Compound; Symmetry; Theory; Remark; Result
YC7I2; C2/m; r2SCAN meta-GGA; -; "crystal density 3.98 g/cm3; ΔE vs. competing phases 49 meV atom⁻¹; cohesive energy (E_coh) 6.44 eV atom⁻¹; electronic DOS g(E_F) 0.13 per eV per atom"
Th2Rh; I4/mcm; r2SCAN meta-GGA; -; net magnetic moment μ 0.00 μB per atom
CaY2Te7; Cmmm; r2SCAN+rVV10; -; ΔH_f -1.18 eV atom⁻¹
NaVCl3; Cmcm; r2SCAN+U+rVV10; -; "maximum magnetic moment on an individual atom 2.42 Bohr magnetons; saturation magnetisation μ_0M_s 0.00 T; energetic preference for ferromagnetism over the lowest-lying alternative ordering -79 meV per magnetic atom"
Cs9I7; C2/m; r2SCAN meta-GGA; -; mean atomic volume 66.9 A^3/atom
ilmenite-type lithium metaarsenate; -; r2SCANh; -; calculated bandgap 5.75 eV
KV2O4; Pmmn; r2SCAN meta-GGA; -; mean atomic volume 13.4 A^3/atom
Y3Fe2S8; R-3m; r2SCAN meta-GGA; the magnetic order is undecided; net magnetic moment μ 0.69 μB per atom